With PET-MAD, harmonic, on a structure that the potential relaxed and DFT didn't, we obtain for W6Ge in P4/nmm an upper-to-lower edge frequency ratio of the lowest phonon band gap (machine-learning potential, 1 if no gap) of 1, a zero-point energy from a machine-learned potential of 28.4 meV/atom and a S_vib (298 K, MLIP) of 239.4 J/(mol K).

With a learned potential, harmonic, on a structure that the potential relaxed and DFT didn't, we obtain for NF3 in P6_3mc an upper-to-lower edge frequency ratio of the lowest phonon band gap (machine-learning potential, 1 if no gap) of 5.74, a zero-point energy from a machine-learned potential of 75.4 meV/atom and a S_vib (298 K, MLIP) of 130.0 J/(mol K).

Calculations on Ga3S4 in Pnnm with PET-MAD, harmonic, on a structure that the potential relaxed and DFT didn't yield an upper-to-lower edge frequency ratio of the lowest phonon band gap (machine-learning potential, 1 if no gap) of 1.3, a zero-point energy from a machine-learned potential of 41.1 meV/atom and a S_vib (298 K, MLIP) of 206.5 J/(mol K).

With PET-OMat, harmonic, on a structure that the potential relaxed and DFT didn't, we obtain for HfV2O5 in Cmcm an upper-to-lower edge frequency ratio of the lowest phonon band gap (machine-learning potential, 1 if no gap) of 1.03, a zero-point energy from a machine-learned potential of 66.0 meV/atom and a S_vib (298 K, MLIP) of 148.8 J/(mol K).

Calculations on K2BiPaO6 in Fm-3m with PET-MAD, harmonic, on a structure that the potential relaxed and DFT didn't yield an upper-to-lower edge frequency ratio of the lowest phonon band gap (machine-learning potential, 1 if no gap) of 1.36, a zero-point energy from a machine-learned potential of 49.9 meV/atom, a S_vib (298 K, MLIP) of 257 J/(mol K) and an octahedral tilt mode frequency (machine-learned potential, negative if imaginary) of 38 cm^-1.

Calculations on BaSrGaSbO6 in F-43m with a learned potential, harmonic, on a structure that the potential relaxed and DFT didn't yield an upper-to-lower edge frequency ratio of the lowest phonon band gap (machine-learning potential, 1 if no gap) of 1.02, a zero-point energy from a machine-learned potential of 59.4 meV/atom and a S_vib (298 K, MLIP) of 222 J/(mol K).

Calculations on Hf16Nb17Ge15 in Cm with a learned potential, harmonic, on a structure that the potential relaxed and DFT didn't yield an upper-to-lower edge frequency ratio of the lowest phonon band gap (machine-learning potential, 1 if no gap) of 1, a zero-point energy from a machine-learned potential of 31.8 meV/atom and a S_vib (298 K, MLIP) of 1570 J/(mol K).

Calculations on Na2Pd5AuHg10 in Immm (element: Na) with a learned potential, harmonic, on a structure that the potential relaxed and DFT didn't yield an upper-to-lower edge frequency ratio of the lowest phonon band gap (machine-learning potential, 1 if no gap) of 1, a zero-point energy from a machine-learned potential of 17.4 meV/atom, a S_vib (298 K, MLIP) of 893 J/(mol K), a Na-projected average phonon frequency ⟨ω⟩ (ML potential) of 84 cm^-1 and a 1D u_rms (Na, 298 K, ML potential) of 0.268 Å.

Calculations on Ba2Sc2Se5 in C2/c with PET-MAD, harmonic, on a structure that the potential relaxed and DFT didn't yield an upper-to-lower edge frequency ratio of the lowest phonon band gap (machine-learning potential, 1 if no gap) of 1.11, a zero-point energy from a machine-learned potential of 24.7 meV/atom and a S_vib (298 K, MLIP) of 365.4 J/(mol K).

With a learned potential, harmonic, on a structure that the potential relaxed and DFT didn't, we obtain for Ba10(O2)(PO4)6 in P-3 an upper-to-lower edge frequency ratio of the lowest phonon band gap (machine-learning potential, 1 if no gap) of 1.42, a zero-point energy from a machine-learned potential of 75.2 meV/atom and a S_vib (298 K, MLIP) of 979 J/(mol K).

Calculations on YCoMnO5 in C2/c with PET-OMat, harmonic, on a structure that the potential relaxed and DFT didn't yield an upper-to-lower edge frequency ratio of the lowest phonon band gap (machine-learning potential, 1 if no gap) of 1.03, a zero-point energy from a machine-learned potential of 72.4 meV/atom and a S_vib (298 K, MLIP) of 130.4 J/(mol K).

With PET-MAD, harmonic, on a structure that the potential relaxed and DFT didn't, we obtain for CuGa2Si2 in P-3m1 an upper-to-lower edge frequency ratio of the lowest phonon band gap (machine-learning potential, 1 if no gap) of 1, a zero-point energy from a machine-learned potential of 40.6 meV/atom and a S_vib (298 K, MLIP) of 147.0 J/(mol K).

Calculations on NiMn4O5 in R-3m (element: O) with a learned potential, harmonic, on a structure that the potential relaxed and DFT didn't yield an upper-to-lower edge frequency ratio of the lowest phonon band gap (machine-learning potential, 1 if no gap) of 1, a zero-point energy from a machine-learned potential of 53.9 meV/atom, a S_vib (298 K, MLIP) of 211 J/(mol K), an O-projected average phonon frequency ⟨ω⟩ (ML potential) of 378 cm^-1 and a 1D u_rms (O, 298 K, ML potential) of 0.074 Å.

With a learned potential, harmonic, on a structure that the potential relaxed and DFT didn't, we obtain for Sc3SeS2 in P6_3/mmc an upper-to-lower edge frequency ratio of the lowest phonon band gap (machine-learning potential, 1 if no gap) of 1.35, a zero-point energy from a machine-learned potential of 40.2 meV/atom and a S_vib (298 K, MLIP) of 165.0 J/(mol K).

Calculations on MgNiZrO4 in P2 with PET-OMat, harmonic, on a structure that the potential relaxed and DFT didn't yield an upper-to-lower edge frequency ratio of the lowest phonon band gap (machine-learning potential, 1 if no gap) of 1.01, a zero-point energy from a machine-learned potential of 63.4 meV/atom and a S_vib (298 K, MLIP) of 128.8 J/(mol K).

Calculations on HfMn2C2 in P-42_1m with PET-OMat, harmonic, on a structure that the potential relaxed and DFT didn't yield an upper-to-lower edge frequency ratio of the lowest phonon band gap (machine-learning potential, 1 if no gap) of 1.07, a zero-point energy from a machine-learned potential of 63.6 meV/atom and a S_vib (298 K, MLIP) of 104.5 J/(mol K).